Simulation summary

DFT (r2SCAN) gives Ni4AuS8 (space group F-43m) a colour CIELAB (L*) of 74, a colour CIELAB (a*) of 5, a colour CIELAB (b*) of 6 and a colour CIELAB (C*) of 7. DFT (r2SCAN) predicts that Mg₂AgZn₃ (space group #69) has a colour CIELAB (L*) of 89, a colour CIELAB (a*) of -2, a colour CIELAB (b*) of -4 and a colour CIELAB (C*) of 4. r2SCAN+rVV10 predicts that SnTe₂ (space group #139) has a colour CIELAB (L*) of 83, a colour CIELAB (a*) of -2, a colour CIELAB (b*) of -1 and a colour CIELAB (C*) of 2. DFT (r2SCAN) gives Ca₂Ga₂Si (space group #12) a colour CIELAB (L*) of 75, a colour CIELAB (a*) of -3, a colour CIELAB (b*) of 1 and a colour CIELAB (C*) of 4.